First-principles data

According to r2SCAN, In7N3As3Sb (space group Imm2) (-0.8% uniaxial strain along [001]) has a lowest optical phonon frequency at Γ (imaginary shown as negative) of 27.26 1/cm.
At the r2SCAN level, Ca4PCl5 (space group C2/m, No. 12) (-2% axial strain in the [100] direction) shows a lowest optical phonon frequency at Γ (imaginary shown as negative) of 59.42 1/cm, a direction-averaged optical dielectric constant of 3.333 and a n_avg (long-wavelength limit, mean over directions) of 1.826.